First-principles data

DFT (r2SCAN) run on CaPt₄Si₂ (P4₂/mnm, tetragonal) finished: volume-normalised absorption cross-section of a small spherical particle in water over 400–700 nm = 17 μm²/μm³, volume-normalised absorption cross-section of a small spherical particle in water over 700–1350 nm = 5.9 μm²/μm³
DFT (r2SCAN) run on La₂Ni₄AuP₃ (P-4m2, tetragonal) finished: volume-normalised absorption cross-section of a small spherical particle in water over 400–700 nm = 17 μm²/μm³, volume-normalised absorption cross-section of a small spherical particle in water over 700–1350 nm = 6.5 μm²/μm³
DFT (r2SCAN) run on PtCrO₄ (I4₁md, tetragonal) finished: volume-normalised absorption cross-section of a small spherical particle in water over 400–700 nm = 6.8 μm²/μm³, volume-normalised absorption cross-section of a small spherical particle in water over 700–1350 nm = 6.0 μm²/μm³
r²SCAN+U run on AgCuF₄ (I4/mcm, tetragonal) finished: volume-normalised absorption cross-section of a small spherical particle in water over 400–700 nm = 8.8 μm²/μm³, volume-normalised absorption cross-section of a small spherical particle in water over 700–1350 nm = 18 μm²/μm³
DFT (r2SCAN) run on Sc₄PTeSe₂ (P2/m, monoclinic) finished: volume-normalised absorption cross-section of a small spherical particle in water over 400–700 nm = 17 μm²/μm³, volume-normalised absorption cross-section of a small spherical particle in water over 700–1350 nm = 14 μm²/μm³
DFT (r2SCAN) run on Ti6Sn5 (P63/mmc) finished: volume-normalised absorption cross-section of a small spherical particle in water over 400–700 nm = 14 μm²/μm³, volume-normalised absorption cross-section of a small spherical particle in water over 700–1350 nm = 5.9 μm²/μm³
DFT (r2SCAN) run on MgZn₆Ga₁₂ (R-3, rhombohedral) finished: volume-normalised absorption cross-section of a small spherical particle in water over 400–700 nm = 6.0 μm²/μm³, volume-normalised absorption cross-section of a small spherical particle in water over 700–1350 nm = 1.3 μm²/μm³
r²SCAN+rVV10 run on CdBi₂ (I4₁22, tetragonal) finished: volume-normalised absorption cross-section of a small spherical particle in water over 400–700 nm = 10 μm²/μm³, volume-normalised absorption cross-section of a small spherical particle in water over 700–1350 nm = 2.0 μm²/μm³
DFT (r2SCAN) run on ZrPt₉Sn₂ (P4/mmm, tetragonal) finished: volume-normalised absorption cross-section of a small spherical particle in water over 400–700 nm = 8.8 μm²/μm³, volume-normalised absorption cross-section of a small spherical particle in water over 700–1350 nm = 2.5 μm²/μm³
DFT (r2SCAN) run on CaPdGa₅ (P4/mmm, tetragonal) finished: volume-normalised absorption cross-section of a small spherical particle in water over 400–700 nm = 13 μm²/μm³, volume-normalised absorption cross-section of a small spherical particle in water over 700–1350 nm = 3.2 μm²/μm³
DFT (r2SCAN) run on Zr₅Sn₃O (P6₃/mcm, hexagonal) finished: volume-normalised absorption cross-section of a small spherical particle in water over 400–700 nm = 13 μm²/μm³, volume-normalised absorption cross-section of a small spherical particle in water over 700–1350 nm = 5.7 μm²/μm³
DFT (r2SCAN) run on ScCuZn2 (F-43m) finished: volume-normalised absorption cross-section of a small spherical particle in water over 400–700 nm = 20 μm²/μm³, volume-normalised absorption cross-section of a small spherical particle in water over 700–1350 nm = 5.6 μm²/μm³
DFT (r2SCAN) run on Zr₂Pd₃Cu (P4mm, tetragonal) finished: volume-normalised absorption cross-section of a small spherical particle in water over 400–700 nm = 10 μm²/μm³, volume-normalised absorption cross-section of a small spherical particle in water over 700–1350 nm = 8.8 μm²/μm³
DFT (r2SCAN) run on AgGaSn₃ (C2/m, monoclinic) finished: volume-normalised absorption cross-section of a small spherical particle in water over 400–700 nm = 9.5 μm²/μm³, volume-normalised absorption cross-section of a small spherical particle in water over 700–1350 nm = 2.8 μm²/μm³
DFT (r2SCAN) run on Pd₄BiAs (P2₁/m, monoclinic) finished: volume-normalised absorption cross-section of a small spherical particle in water over 400–700 nm = 18 μm²/μm³, volume-normalised absorption cross-section of a small spherical particle in water over 700–1350 nm = 5.2 μm²/μm³
DFT (r2SCAN) run on Sr3Pd3Sb (Cmcm) finished: volume-normalised absorption cross-section of a small spherical particle in water over 400–700 nm = 25 μm²/μm³, volume-normalised absorption cross-section of a small spherical particle in water over 700–1350 nm = 8.4 μm²/μm³
DFT (r2SCAN) run on V5Fe4Ru (P4/mmm) finished: volume-normalised absorption cross-section of a small spherical particle in water over 400–700 nm = 9.5 μm²/μm³, volume-normalised absorption cross-section of a small spherical particle in water over 700–1350 nm = 5.4 μm²/μm³
DFT (r2SCAN) run on HfRhIrZn (F-43m, cubic) finished: volume-normalised absorption cross-section of a small spherical particle in water over 400–700 nm = 17 μm²/μm³, volume-normalised absorption cross-section of a small spherical particle in water over 700–1350 nm = 4.2 μm²/μm³
DFT (r2SCAN) run on CaAuIn₂ (Cmcm, orthorhombic) finished: volume-normalised absorption cross-section of a small spherical particle in water over 400–700 nm = 13 μm²/μm³, volume-normalised absorption cross-section of a small spherical particle in water over 700–1350 nm = 5.6 μm²/μm³
DFT (r2SCAN) run on PdAu₆In (P-6m2, hexagonal) finished: volume-normalised absorption cross-section of a small spherical particle in water over 400–700 nm = 24 μm²/μm³, volume-normalised absorption cross-section of a small spherical particle in water over 700–1350 nm = 3.4 μm²/μm³
DFT (r2SCAN) run on Sc₂Pd₅Zn (Pbam, orthorhombic) finished: volume-normalised absorption cross-section of a small spherical particle in water over 400–700 nm = 10 μm²/μm³, volume-normalised absorption cross-section of a small spherical particle in water over 700–1350 nm = 3.0 μm²/μm³
DFT (r2SCAN) run on Hf₃ZrSi₄ (Pm, monoclinic) finished: volume-normalised absorption cross-section of a small spherical particle in water over 400–700 nm = 14 μm²/μm³, volume-normalised absorption cross-section of a small spherical particle in water over 700–1350 nm = 4.8 μm²/μm³
DFT (r2SCAN) run on TlRhPaS₃ (Cmcm, orthorhombic) finished: volume-normalised absorption cross-section of a small spherical particle in water over 400–700 nm = 10 μm²/μm³, volume-normalised absorption cross-section of a small spherical particle in water over 700–1350 nm = 4.7 μm²/μm³
DFT (r2SCAN) run on W₂Ga₅ (P4/mbm, tetragonal) finished: volume-normalised absorption cross-section of a small spherical particle in water over 400–700 nm = 12 μm²/μm³, volume-normalised absorption cross-section of a small spherical particle in water over 700–1350 nm = 4.6 μm²/μm³
DFT (r2SCAN) run on Ti₂PtAu (P4/mmm, tetragonal) finished: volume-normalised absorption cross-section of a small spherical particle in water over 400–700 nm = 17 μm²/μm³, volume-normalised absorption cross-section of a small spherical particle in water over 700–1350 nm = 5.7 μm²/μm³
DFT (r2SCAN) run on NiRu4P3 (P63mc) finished: volume-normalised absorption cross-section of a small spherical particle in water over 400–700 nm = 14 μm²/μm³, volume-normalised absorption cross-section of a small spherical particle in water over 700–1350 nm = 6.0 μm²/μm³
DFT (r2SCAN) run on Ca₂Ni₂Al (C2/c, monoclinic) finished: volume-normalised absorption cross-section of a small spherical particle in water over 400–700 nm = 22 μm²/μm³, volume-normalised absorption cross-section of a small spherical particle in water over 700–1350 nm = 5.1 μm²/μm³
DFT (r2SCAN) run on Sr₂Ga₃Al₄Ge (P-4m2, tetragonal) finished: volume-normalised absorption cross-section of a small spherical particle in water over 400–700 nm = 10 μm²/μm³, volume-normalised absorption cross-section of a small spherical particle in water over 700–1350 nm = 4.8 μm²/μm³
DFT (r2SCAN) run on La₂Pd₆AsP (Pmmn, orthorhombic) finished: volume-normalised absorption cross-section of a small spherical particle in water over 400–700 nm = 19 μm²/μm³, volume-normalised absorption cross-section of a small spherical particle in water over 700–1350 nm = 6.7 μm²/μm³
DFT (r2SCAN) run on HfZr₂NiCu₂In₃ (Amm2, orthorhombic) finished: volume-normalised absorption cross-section of a small spherical particle in water over 400–700 nm = 15 μm²/μm³, volume-normalised absorption cross-section of a small spherical particle in water over 700–1350 nm = 4.9 μm²/μm³
DFT (r2SCAN) run on La₂Mg₅ (Ibam, orthorhombic) finished: volume-normalised absorption cross-section of a small spherical particle in water over 400–700 nm = 22 μm²/μm³, volume-normalised absorption cross-section of a small spherical particle in water over 700–1350 nm = 5.5 μm²/μm³
DFT (r2SCAN) run on Ba3Cu4Si4 (C2/m) finished: volume-normalised absorption cross-section of a small spherical particle in water over 400–700 nm = 23 μm²/μm³, volume-normalised absorption cross-section of a small spherical particle in water over 700–1350 nm = 7.2 μm²/μm³